Compound  Space group  System  Method  Perpendicular relaxation of the outermost scandium atoms away from the slab's central plane [Å]
MgSc2S4  Fd-3m  (111) surface, ending in half a plane of Sc over Mg  DFT (r2SCAN)  -0.41